Calculated properties

| formula | theory | E_form [eV per atom] |
|---|---|---|
| C14 Co2Mg | r2SCAN | 0.02 |